DFT results

formula  space group  functional  result
orthorhombic BaNbB4  Cmmm  r²SCAN  unit cell volume (12 atoms) 143.1 Å³
ZnAlBSe4  I-4  SevenNet-0 (machine-learned potential)  unit cell volume 316.6 Å³; number of formula units Z 2